Simulation summary

We ran DFT-r2SCAN on Ba2MgPd4Sn3 (P-4m2) and found that its electric field gradient Vzz at Ba is -3.02 ×10²¹ V/m², its Ba-site field-gradient asymmetry parameter is 0.21, its absolute value of the nuclear quadrupole coupling constant of barium is 17.2 MHz, its highest-frequency Ba NQR line is 8.68 MHz, its electric field gradient Vzz at Mg is 1.36 ×10²¹ V/m² and its Mg-site field-gradient asymmetry parameter is 0.00.

We ran r²SCAN+U on VSnSbO₆ (P4₂nm) and found that its electric field gradient Vzz at Sn is 5.82 ×10²¹ V/m², its Sn-site field-gradient asymmetry parameter is 0.29, its electric field gradient Vzz at V is -9.05 ×10²¹ V/m², its V-site field-gradient asymmetry parameter is 0.34, its absolute value of the nuclear quadrupole coupling constant of vanadium is 11.4 MHz and its highest-frequency V NQR line is 2.41 MHz.

We ran r²SCAN+U on TaFeLi₄O₆ (C2) and found that its electric field gradient Vzz at Fe is 0.89 ×10²¹ V/m², its Fe-site field-gradient asymmetry parameter is 0.20, its electric field gradient Vzz at Ta is 4.63 ×10²¹ V/m², its Ta-site field-gradient asymmetry parameter is 0.80, its absolute value of the nuclear quadrupole coupling constant of tantalum is 355 MHz and its highest-frequency Ta NQR line is 70.8 MHz.

We ran r²SCAN+rVV10 on Ba₂K₄GeSb₄ (Cc) and found that its electric field gradient Vzz at Ge is -1.99 ×10²¹ V/m², its Ge-site field-gradient asymmetry parameter is 0.65, its absolute value of the nuclear quadrupole coupling constant of germanium is 9.42 MHz and its highest-frequency Ge NQR line is 1.51 MHz.

When MnMg₁₄CuO₁₆ (Pmmm) is calculated with r²SCAN+U, the electric field gradient Vzz at Cu is -5.73 ×10²¹ V/m², the Cu-site field-gradient asymmetry parameter is 0.14, the absolute value of the nuclear quadrupole coupling constant of copper is 30.5 MHz, the highest-frequency Cu NQR line is 15.3 MHz, the electric field gradient Vzz at Mn is 0.98 ×10²¹ V/m² and the Mn-site field-gradient asymmetry parameter is 0.75.

We ran r²SCAN+rVV10 on Ag₃SrSb₂ (C2/m) and found that its electric field gradient Vzz at Sr is 0.22 ×10²¹ V/m², its Sr-site field-gradient asymmetry parameter is 0.23, its absolute value of the nuclear quadrupole coupling constant of strontium is 1.61 MHz and its highest-frequency Sr NQR line is 0.267 MHz.

When CuMg₃Y₂ (P6₃/mmc) is calculated with DFT-r2SCAN, the electric field gradient Vzz at Y is 1.44 ×10²¹ V/m², the Y-site field-gradient asymmetry parameter is 0.00, the electric field gradient Vzz at Mg is 0.45 ×10²¹ V/m², the Mg-site field-gradient asymmetry parameter is 0.23, the absolute value of the nuclear quadrupole coupling constant of magnesium is 2.16 MHz and the highest-frequency Mg NQR line is 0.642 MHz.

We ran r²SCAN+rVV10 on Hg₃Po₂Br₂ (I2₁3) and found that its electric field gradient Vzz at Po is -8.22 ×10²¹ V/m², its Po-site field-gradient asymmetry parameter is 0.00, its electric field gradient Vzz at Br is -5.65 ×10²¹ V/m², its Br-site field-gradient asymmetry parameter is 0.00, its absolute value of the nuclear quadrupole coupling constant of bromine is 42.2 MHz and its highest-frequency Br NQR line is 21.1 MHz.

When Ga₂NbTa₃C₂ (P3m1) is calculated with DFT-r2SCAN, the electric field gradient Vzz at Nb is 3.64 ×10²¹ V/m², the Nb-site field-gradient asymmetry parameter is 0.00, the absolute value of the nuclear quadrupole coupling constant of niobium is 28.1 MHz and the highest-frequency Nb NQR line is 4.69 MHz.

When GaCuNb₂ (P4/mmm) is calculated with DFT-r2SCAN, the electric field gradient Vzz at Nb is 5.73 ×10²¹ V/m², the Nb-site field-gradient asymmetry parameter is 0.76, the absolute value of the nuclear quadrupole coupling constant of niobium is 44.4 MHz, the highest-frequency Nb NQR line is 7.04 MHz, the electric field gradient Vzz at Cu is -4.07 ×10²¹ V/m² and the Cu-site field-gradient asymmetry parameter is 0.00.

We ran DFT-r2SCAN on TlSb₄F₁₃ (I4̄) and found that its electric field gradient Vzz at Tl is -9.39 ×10²¹ V/m², its Tl-site field-gradient asymmetry parameter is 0.00, its electric field gradient Vzz at Sb is -37.0 ×10²¹ V/m², its Sb-site field-gradient asymmetry parameter is 0.12, its absolute value of the nuclear quadrupole coupling constant of antimony is 486 MHz and its highest-frequency Sb NQR line is 145 MHz.

We ran DFT-r2SCAN on Ti3CO (C2/c) and found that its electric field gradient Vzz at C is -0.24 ×10²¹ V/m² and its C-site field-gradient asymmetry parameter is 0.24.

We ran DFT-r2SCAN on Nb₄GeC₂P (P6̄m2) and found that its electric field gradient Vzz at P is -1.37 ×10²¹ V/m² and its P-site field-gradient asymmetry parameter is 0.00.

We ran DFT-r2SCAN on ZnPtPd₁₄ (P4/mmm) and found that its electric field gradient Vzz at Zn is -0.65 ×10²¹ V/m², its Zn-site field-gradient asymmetry parameter is 0.00, its absolute value of the nuclear quadrupole coupling constant of zinc is 1.90 MHz and its highest-frequency Zn NQR line is 0.571 MHz.

When Sr2Y4Cu2Fe2O13 (C2/c) is calculated with r²SCAN+U, the electric field gradient Vzz at Sr is 3.08 ×10²¹ V/m², the Sr-site field-gradient asymmetry parameter is 0.32, the absolute value of the nuclear quadrupole coupling constant of strontium is 22.7 MHz, the highest-frequency Sr NQR line is 3.75 MHz, the electric field gradient Vzz at Cu is -14.5 ×10²¹ V/m² and the Cu-site field-gradient asymmetry parameter is 0.47.

When Y2RuGa4Ge2 (I4/mmm) is calculated with DFT-r2SCAN, the electric field gradient Vzz at Ga is 12.4 ×10²¹ V/m², the Ga-site field-gradient asymmetry parameter is 0.85, the absolute value of the nuclear quadrupole coupling constant of gallium is 51.1 MHz, the highest-frequency Ga NQR line is 28.5 MHz, the electric field gradient Vzz at Ge is 2.47 ×10²¹ V/m² and the Ge-site field-gradient asymmetry parameter is 0.00.